Calculated properties

According to DFT-LDA, hexagonal Ni6Si2Ge [P-6] has a volume of the unit cell of 95.75 Å³ and a number of formula units Z of 1.
At the rVV10 level, trigonal hafnium molybdate [P-3m1] (remark: doubtful: it relaxed to a cell whose proportions differ from the given one's by over 8%) shows a volume of the unit cell (Z = 1) of 175.7 Å³ and a volume per atom of 15.97 Å³.